DFT results

When InH<sub>2</sub> (P1) is calculated with r²SCAN+rVV10, the computed VBM–CBM gap is 0.0 eV.
When NH<sub>4</sub>FeMo<sub>2</sub>O<sub>8</sub> (Pnma) is calculated with r²SCAN+U, the E_above_hull is 44 meV atom⁻¹ and the ρ is 3.56 g cm⁻³.
When MoNbB<sub>3</sub> (Cmcm) is calculated with r2SCAN, the bulk elastic modulus is 307 GPa.
We ran r²SCAN+rVV10 with HSE06 band edges on Ce on Ti's site in α-TiNI (Pmmn) (in equilibrium with the phases into which the crystal would decompose) (remark: further charges may be stable) and found that its formation energy at the VBM for charge state +2 is 2.14 eV and its formation energy at the VBM for charge state 0 is 2.17 eV.
When ZnNiCaGe<sub>2</sub> (I-4m2) is calculated with r2SCAN, the Fermi-level DOS projected onto Ca 3d orbitals (per eV per Ca atom) is 0.27, the Fermi-level DOS projected onto Ni 3d orbitals (per eV per Ni atom) is 0.72, the Fermi-level DOS projected onto Zn 3d orbitals (per eV per Zn atom) is 0.018, the Fermi-level DOS projected onto Ge 4s orbitals (per eV per Ge atom) is 0.035 and the Fermi-level DOS projected onto Ge 4p orbitals (per eV per Ge atom) is 0.37.
When InPd<sub>2</sub>Np<sub>2</sub> (P4/mbm) is calculated with LDA (remark: not the ground state), the D(E) averaged from about 0.2 eV below to about 0.2 eV above E<sub>F</sub> is 3.766 states/eV per atom, the spin polarisation in the vicinity of the Fermi level is 84.15 % and the maximum site-projected spin moment is 3.596 μ_B.
We ran r²SCAN+U on RuGaFeO<sub>6</sub> (P-31c) and found that its volume is 10 Å3/atom.
We ran r²SCAN+rVV10 shifted to the HSE06 gap on C5H10N2S5 (P-1) and found that its n(0) is 1.95, its electronic contribution to the dielectric constant is 3.79, its real part of the complex refractive index at 589 nm is 2.01, its static electronic birefringence is 0.466, its birefringence (λ = 589 nm) is 0.539 and its V-number is 19.
We ran HSE06 on KAsS2 (P-3m1) and found that its lowest optical-branch frequency at the BZ center (negative for an imaginary mode) is -105.5 cm^-1.
When antisite Hg on the Ge sublattice in HgAg<sub>4</sub>Ge<sub>2</sub>S<sub>7</sub> (Cc) (4a position (0.35, 0.33, 0.78), optimal growth conditions for forming this defect) is calculated with r²SCAN with HSE06 band edges (remark: further charges may be stable), the defect formation enthalpy with the Fermi energy at midgap is 1.34 eV.
We ran r²SCAN+rVV10 on YAcSb2Te2 (P4mm) and found that its E<sub>f</sub> is -1.4 eV atom⁻¹.
We ran r2SCAN on V<sub>4</sub>P<sub>2</sub>N (Pbam) (remark: metallic, and in good metals electrons carry most of the heat) and found that its B/G is 1.70, its longitudinal elastic wave velocity (v<sub>l</sub>) is 8.05 km s⁻¹, its shear sound velocity is 4.62 km s⁻¹, its Debye-averaged speed of sound is 5.13 km s⁻¹, its θ<sub>Debye</sub> is 671 K and its glass limit of κ<sub>lat</sub> is 1.9 W/(m K).